According to r2SCAN, intermetallic TiNb₂Ir₉ [P-3m1, No. 164] has a mean linear thermal expansion coefficient at 300 K of 6.277 10⁻⁶/K, a mean Grüneisen parameter at 300 K of 2.328, a heat capacity at constant pressure at 300 K of 291.4 J/(mol K) and an entropy at 298.15 K of 398.2 J/(mol K).
According to r2SCAN, Mg2SnGeAs4 [I-4] has a mean linear thermal expansion coefficient at 300 K of 4.825 10⁻⁶/K, a mean Grüneisen parameter at 300 K of 0.559, a heat capacity at constant pressure at 300 K of 185.44 J/(mol K) and an entropy at 298.15 K of 265.68 J/(mol K).
At the PBEsol level, FeRu3Si4 [Im-3m] shows a mean linear thermal expansion coefficient at 300 K of 8.517 10⁻⁶/K, a mean Grüneisen parameter at 300 K of 2.261, a heat capacity at constant pressure at 300 K of 178.64 J/(mol K) and an entropy at 298.15 K of 184.40 J/(mol K).
According to PBEsol, ordered MgTe₀.₇₅Se₀.₂₅ [P-43m, No. 215] has a mean linear thermal expansion coefficient at 300 K of 4.345 10⁻⁶/K, a mean Grüneisen parameter at 300 K of 0.412, a heat capacity at constant pressure at 300 K of 46.82 J/(mol K) and an entropy at 298.15 K of 74.90 J/(mol K).